Calculated properties

| Formula | Symmetry | Theory | Remark | Result |
|---|---|---|---|---|
| Cs2HgGeTe4 | I-42m | HSE06 hybrid DFT | - | theoretical smallest valence-to-conduction band separation at the same k-point 1.61 eV; theoretical Eg^SOC 0.91 eV; theoretical direct band gap with SOC 1.55 eV |
| rhombohedral PrUO4 | R-3m | HSE06 hybrid DFT | 4f levels left out | theoretical smallest valence-to-conduction band separation at the same k-point 2.93 eV |
| layered LiCrO2 | R-3m | HSE06 hybrid DFT | - | theoretical smallest valence-to-conduction band separation at the same k-point 5.01 eV |
| triclinic LiLa2CrO6 | P-1 | HSE06 hybrid DFT | - | theoretical smallest valence-to-conduction band separation at the same k-point 2.32 eV |